Compound	Symmetry	Theory	B0 [GPa]
La2SnO5	Pnma	DFT (r2SCAN)	143
tetragonal Sc-Pt-Cu compound ScPtCu2	I4/mmm	DFT (r2SCAN)	152
tetragonal Ga2BeSiN4	I-42m	PET-OMAD-S (machine-learned potential)	200
HfPt5Pb2	I4/mmm	DFT-PBEsol	172
ZrTi3As2P2	P3m1	DFT (r2SCAN)	136
tetragonal cobalt gallium aluminum oxide CoGaAlO4	P4_122	r2SCAN+U	204
Ba3VSe5	Pnma	r2SCAN+rVV10	40
monoclinic K6Si2O7	P2_1/c	DFT (r2SCAN)	46